compound; space group; method; result
YGaInN3; #8; revPBE; unit cell volume (Z = 4) 375.6 Å³
KPb2; #227; r²SCAN; volume of the conventional unit cell (Z = 8) 856.0 Å³
MgVO3; #63; r²SCAN; "unit cell volume 277.2 Å³; number of formula units Z 4"
NdVGe3; #194; PBE; conventional cell volume (Z = 2) 191.4 Å³
hexagonal Rb3Bi; -; optB86b-vdW; "unit cell volume 400.8 Å³; number of atoms in the cell 8"
TiHfAu; #129; PBEsol; "unit-cell volume 109.1 Å³; number of formula units Z 2"
Li3AuI4; Amm2; HSE06; "cell volume V 529.2 Å³; number of atoms in the cell 16"
Zr2NiP2; #194; r²SCAN; "volume of the conventional unit cell (10 atoms) 160.5 Å³; volume per atom 16.05 Å³"
LaAlGe2; #164; SevenNet-0 (machine-learned potential); volume of the conventional unit cell (8 atoms) 186.2 Å³
KInSi2O6; #15; r²SCAN; "conventional cell volume 493.2 Å³; number of atoms in the cell 40"
Ra2AsCl; #166; r2SCAN+rVV10; "cell volume (hexagonal axes) 470.9 Å³; number of atoms in the cell 12; volume per atom 39.24 Å³"
Tl2ZrI8; C2/m; r2SCAN+rVV10; unit cell volume (22 atoms) 937.2 Å³
BaPdZnGa; #160; PET-MAD-S 1.6 (machine-learned potential); "volume of the unit cell (hexagonal axes, 12 atoms) 292.8 Å³; volume per atom 24.40 Å³"
hexagonal Ti3Sn; -; HSE06; "conventional cell volume 141.0 Å³; number of formula units Z 2"
Cs2O8IBr; #119; PBEsol; "unit cell volume 503.6 Å³; number of atoms in the cell 24"
Pd2NiSn; #123; PBEsol; "conventional cell volume 58.74 Å³; number of atoms in the cell 4"